We ran r2SCAN on Ca3LaRhO6 [R-3c] and found that its unit cell volume (hexagonal axes, 66 atoms) is 874.5 Å³.
When cubic CTa is calculated with PBEsol, the volume of the conventional unit cell (Z = 4) is 87.73 Å³.
When the Ti-Ag compound Ti₂Ag₃ [P4/nmm] is calculated with PBEsol, the unit cell volume (10 atoms) is 164.1 Å³.
We ran r2SCAN on SrCd₂N₂ (strontium cadmium nitride) [P3̄m1] and found that its unit cell volume (5 atoms) is 82.59 Å³.
When SrNiP₆ (strontium nickel phosphide) [C2/m] is calculated with WC, the unit cell volume (Z = 2) is 304.2 Å³.
We ran LC-ωPBE on PbBeZn₂S₄ (lead beryllium zinc sulfide) [P3m1] and found that its unit cell volume (Z = 1) is 165.8 Å³.
When Ga₅Al₃P₈ (gallium aluminum phosphide) [Amm2] is calculated with HSE06, the unit-cell volume is 652.9 Å³ and the number of formula units Z is 2.
When the Y-Cu-Al compound Y₁₂Cu₆Al [Im3̄] is calculated with r2SCAN, the unit cell volume is 957.6 Å³, the number of formula units Z is 2 and the volume per atom is 25.20 Å³.
We ran BLYP on Mg₅VO₆ (magnesium vanadium oxide) [C2/m] and found that its volume of the unit cell (24 atoms) is 237.2 Å³ and its volume per atom is 9.885 Å³.
We ran HSE06 on ordered Mg₀.₂₅Zn₀.₇₅S [R3m] and found that its unit-cell volume (hexagonal axes, 24 atoms) is 494.9 Å³.
When SnC (tin carbide) [P3m1] is calculated with rev-vdW-DF2, the volume of the unit cell is 100.3 Å³, the number of atoms in the cell is 6 and the volume per atom is 16.72 Å³.
We ran r2SCAN on CuO₁₂P₃Th₂ [C2/c] and found that its cell volume V is 998.6 Å³ and its number of atoms in the cell is 72.
We ran r2SCAN+D3(BJ) on C₁₈H₁₂BrN₃O₃ [P1̄] and found that its unit cell volume is 746.2 Å³, its number of formula units Z is 2 and its volume per atom is 10.08 Å³.
When Sm2Ga3Ge [Pmm2] is calculated with r2SCAN+rVV10, the cell volume is 126.7 Å³ and the number of atoms in the cell is 6.
We ran revTPSS on MnMo [Pm-3m] and found that its conventional cell volume (Z = 1) is 26.00 Å³.
We ran r2SCAN on CaGeSiO5 [C2/c] and found that its unit cell volume (Z = 4) is 346.2 Å³.
We ran PBEsol on hcp Lu and found that its unit cell volume is 55.19 Å³, its number of atoms in the cell is 2 and its volume per atom is 27.60 Å³.
When Zr₂N (zirconium nitride) [Pnnm] is calculated with HISS, the conventional cell volume is 95.32 Å³ and the number of formula units Z is 2.
When BaFe2OS2 [Pmmn] is calculated with PBEsol, the unit cell volume is 236.1 Å³, the number of formula units Z is 2 and the volume per atom is 19.67 Å³.
We ran r2SCAN on the Mn-Fe compound MnFe [Pmma] and found that its conventional cell volume (Z = 2) is 53.44 Å³.
We ran PBEsol on the Pd-Cu-Ag compound Pd₄CuAg [P1̄] and found that its unit cell volume (6 atoms) is 86.43 Å³.
We ran r2SCAN on ZnTa₂O₆ (zinc tantalum oxide) [C2] and found that its unit cell volume (Z = 2) is 224.2 Å³.
When the Pd-Al compound Pd₅Al [Cmmm] is calculated with PBEsol, the volume of the unit cell is 171.9 Å³ and the number of formula units Z is 2.
We ran r2SCAN+U on LiCuMn₂O₆ (lithium copper manganese oxide) [Cm] and found that its volume of the conventional unit cell is 242.0 Å³ and its number of atoms in the cell is 20.
When CaLa2RhS2O4 [P-1] is calculated with r2SCAN, the volume of the conventional unit cell (Z = 1) is 171.1 Å³.
We ran r2SCAN on BaTaNbO₆ (barium tantalum niobium oxide) [P2/m] and found that its volume of the conventional unit cell (Z = 2) is 249.7 Å³.
We ran LAK on YInN₂ (yttrium indium nitride) [P4/mmm] and found that its cell volume (4 atoms) is 56.60 Å³.
We ran PBEsol on HfTiO (hafnium titanium oxide) [P2/m] and found that its conventional cell volume (Z = 2) is 80.85 Å³ and its volume per atom is 13.47 Å³.
When D022 Pt₃V is calculated with LDA, the unit-cell volume is 112.9 Å³ and the number of atoms in the cell is 8.
When Ba₄FeO₁₂Sb₂Sr [R3̄m] is calculated with r2SCAN+U, the conventional cell volume (hexagonal axes) is 891.0 Å³ and the number of atoms in the cell is 60.
When AsGaIn₂P₂ [Imm2] is calculated with PBEsol, the unit cell volume (12 atoms) is 293.3 Å³ and the volume per atom is 24.44 Å³.
We ran r2SCAN on RbNaSiO3 [Cc] and found that its cell volume V (24 atoms) is 363.1 Å³.